Computed values

## ScPdGa2 in Cmcm, orthorhombic
DFT-r2SCAN results
C_abs/V of a small sphere in water (400–700 nm): 16 μm²/μm³
C_abs/V of a small sphere in water (700–1350 nm): 5.6 μm²/μm³

## C14 Laves phase TmRu2
DFT-r2SCAN results
G: 43.9 GPa
Young's modulus (Y): 122 GPa
lateral contraction ratio ν: 0.39
density ρ: 12 g/cm3
inverse volume compressibility: 186 GPa
universal anisotropy factor A_U: 0.15

## Tl3PuS3 in P21/m, monoclinic
r²SCAN+rVV10 results
on-site magnetic moment m_Pu: 4.70 Bohr magnetons

## Rb3Ho3HfS8 in R-3m, rhombohedral
r²SCAN+rVV10 shifted to the HSE06 gap results
RI (long-wavelength limit): 2.19
optical permittivity ε_opt: 4.79
index of refraction n for 589 nm light: 2.31
zero-frequency electronic birefringence Δn(0): 0.131
589 nm birefringence: 0.172
V-number: 13

## Bi3Sb3S4Te5 in P1, triclinic, Pb_Bi (next to 3 S and 3 Te), 1-in-6 replacement
rVV10 results
computed largest gap near E_F: 0.444 eV
computed occupied-unoccupied gap: 0.000 eV

## Heusler TiCo2Al in Fm-3m, cubic, +2% uniaxial deformation along [110]
DFT-r2SCAN results
lowest zone-center optical phonon frequency (negative if imaginary): 223.8 cm-1

## crystalline niobium carbide/hafnium oxide, interfacial oxygen 4.5 nm⁻²
r²SCAN with HSE06 band edges results
remark: a learned potential made the glass; doubtful
p-type Schottky barrier: 4.012 eV

## MgSnSb in Cm, monoclinic
r²SCAN+rVV10 results
reflectivity for light of wavelength 450 nm: 47 %
reflectivity for light of wavelength 550 nm: 39 %
reflectivity for light of wavelength 633 nm: 38 %
reflectivity for light of wavelength 650 nm: 39 %

## Ba3SeO6 in R-3
DFT-r2SCAN results
B_0: 106 GPa

## NiGeO3 in R-3, rhombohedral
rigid-ion Morse (force field) results
VRH shear modulus G: 97.33 GPa
Young's modulus (Voigt–Reuss–Hill average): 251.2 GPa
C11: 394.7 GPa
C12: 153.1 GPa
C13: 98.47 GPa
C33: 328.1 GPa

## Y4GeTeS2 in P2/m
DFT-r2SCAN results
interband ε_2 at 3 eV: 6.6
interband ε_2 at 5 eV: 7.1

## C16H10BrF3N2O in P-1, triclinic
r²SCAN+rVV10 results
average electron effective mass: 16.00 m_0